{"compound": "SrLaPt", "space_group": "Pmmn", "method": "r²SCAN+rVV10", "unit cell volume (Z = 2) [Å³]": 219.4}
{"compound": "Rh2SnTi", "space_group": "I4/mmm", "method": "HSE06+D3", "volume of the unit cell (Z = 2) [Å³]": 117.5}
{"compound": "C12H14ClN5O2S", "space_group": "P-1", "method": "r²SCAN+rVV10", "cell volume V (70 atoms) [Å³]": 701.4}
{"compound": "C3Sb2Ta5", "space_group": "R-3m", "method": "PET-OMat-S (machine-learned potential)", "unit cell volume (hexagonal axes) [Å³]": 447.0, "number of atoms in the cell": 30}
{"compound": "Al2Cr2In2Lu5", "space_group": "Pbam", "method": "GGA-PBE", "volume of the conventional unit cell (Z = 2) [Å³]": 492.1, "volume per atom [Å³]": 22.37}
{"compound": "hexagonal Ge2Sb2Te5", "space_group": "P-3m1", "method": "HSE06+D3", "volume of the unit cell (9 atoms) [Å³]": 263.8}
{"compound": "V8Ga2P", "space_group": "C2/m", "method": "r²SCAN", "conventional cell volume [Å³]": 291.1, "number of atoms in the cell": 22, "volume per atom [Å³]": 13.23}
{"compound": "Au2PtY", "space_group": "P4/mmm", "method": "HSE", "conventional cell volume (Z = 1) [Å³]": 76.29}
{"compound": "C3GeSi3Sn", "space_group": "Cm", "method": "GGA-PBEsol", "unit-cell volume (Z = 2) [Å³]": 221.3}
{"compound": "B2Ir5Sc2Ti", "space_group": "P4/mbm", "method": "r²SCAN", "cell volume V (Z = 2) [Å³]": 272.2, "volume per atom [Å³]": 13.61}
{"compound": "Ba6Mg2In", "space_group": "Fmmm", "method": "r²SCAN", "unit-cell volume (36 atoms) [Å³]": 1785}
{"compound": "AlAsGa2S2Te", "space_group": "Cm", "method": "MACE-MPA-0 (machine-learned potential)", "volume of the conventional unit cell [Å³]": 349.3, "number of atoms in the cell": 14}
{"compound": "Al5Fe4Ir", "space_group": "P4/mmm", "method": "r²SCAN", "remark": "doubtful: it relaxed to a cell whose proportions differ from the given one's by over 8%", "unit cell volume [Å³]": 125.5, "number of atoms in the cell": 10}
{"compound": "paraelectric Al2BaO4", "method": "HSE", "unit-cell volume [Å³]": 208.7, "number of formula units Z": 2, "volume per atom [Å³]": 14.91}
{"compound": "AlGeMg", "space_group": "P4/nmm", "method": "r²SCAN", "unit cell volume [Å³]": 112.9, "number of formula units Z": 2, "volume per atom [Å³]": 18.82}
{"compound": "BaPb2As2", "space_group": "P-3m1", "method": "PET-MAD-S 1.6 (machine-learned potential)", "volume of the unit cell (Z = 1) [Å³]": 163.9}
{"compound": "GeMnP2", "space_group": "I-42d", "method": "BLYP", "unit-cell volume [Å³]": 345.1, "number of formula units Z": 4, "volume per atom [Å³]": 21.57}
{"compound": "AgAuLa2", "space_group": "P21/m", "method": "r²SCAN", "unit cell volume (Z = 2) [Å³]": 225.4}
{"compound": "O4ScTa", "space_group": "I-4m2", "method": "r²SCAN", "unit cell volume (12 atoms) [Å³]": 158.9}
{"compound": "C12H9NOS2", "space_group": "P21/c", "method": "rVV10", "remark": "doubtful: the cell isn't fully relaxed", "unit cell volume (Z = 4) [Å³]": 1070, "volume per atom [Å³]": 10.70}
{"compound": "In4Ga2ScAlN8", "space_group": "C2", "method": "GGA-PBE", "cell volume [Å³]": 446.8, "number of formula units Z": 2}
{"compound": "AlKSe2", "space_group": "C2/c", "method": "HSE", "cell volume V [Å³]": 495.5, "number of atoms in the cell": 16}
{"compound": "CuTaZn2", "space_group": "P4mm", "method": "LDA", "unit cell volume [Å³]": 54.52, "number of atoms in the cell": 4}
{"compound": "Sc6B", "space_group": "P-31m", "method": "r²SCAN", "volume of the conventional unit cell (Z = 1) [Å³]": 161.0}